Computed values

Task: estimate the revPBE result for Ce15B8N25 in R-3c.
Answer: spin moment at the Ce site 0.42 μ_B

Task: estimate the r²SCAN+D3 result for hexagonal AlCe3.
Answer: spin moment at the Ce site 0.73 μ_B

Task: estimate the optB86b-vdW result for C15 Laves phase Ir2Ce.
Answer: spin moment at the Ce site 0.00 μ_B